{"formula": "ZrNi2Zn3", "sg": "P6/mmm", "xc": "PET-OMat-S (machine-learned potential)", "conventional cell volume (6 atoms) [Å³]": 86.32}
{"formula": "BaCuSF", "sg": "P4/nmm", "xc": "r²SCAN", "conventional cell volume [Å³]": 151.9, "number of atoms in the cell": 8, "volume per atom [Å³]": 18.99}
{"formula": "K2NbSbO6", "sg": "Fm-3m", "xc": "r²SCAN", "conventional cell volume [Å³]": 503.8, "number of formula units Z": 4}
{"formula": "Zn2Cd2S3Se", "sg": "P4/mmm", "xc": "r²SCAN", "conventional cell volume (8 atoms) [Å³]": 153.0}
{"formula": "Sn4Se3S", "sg": "Pm-3m", "xc": "PBEsol", "conventional cell volume [Å³]": 204.7, "number of formula units Z": 1}
{"formula": "FrPbBi", "sg": "Imm2", "xc": "optPBE-vdW", "conventional cell volume (Z = 4) [Å³]": 549.3}
{"formula": "ZnInGaSe4", "sg": "I-4", "xc": "PET-OMAD-S (machine-learned potential)", "conventional cell volume (14 atoms) [Å³]": 347.4, "volume per atom [Å³]": 24.82}
{"formula": "MnFe3B4", "sg": "Pm", "xc": "r²SCAN", "conventional cell volume (Z = 1) [Å³]": 66.00}
{"formula": "PdNiGe2Si2", "sg": "R-3m", "xc": "HISS", "conventional cell volume (hexagonal axes, Z = 3) [Å³]": 275.8, "volume per atom [Å³]": 15.32}
{"formula": "Mg4IrAuIn2", "sg": "P-6m2", "xc": "mBEEF", "conventional cell volume [Å³]": 157.2, "number of formula units Z": 1}
{"formula": "Ge2ScGaTe5", "sg": "P3m1", "xc": "rVV10", "conventional cell volume (Z = 1) [Å³]": 266.0, "volume per atom [Å³]": 29.55}
{"formula": "Fe6Co4NiPd", "sg": "C2/m", "xc": "PBEsol", "conventional cell volume [Å³]": 274.5, "number of formula units Z": 2}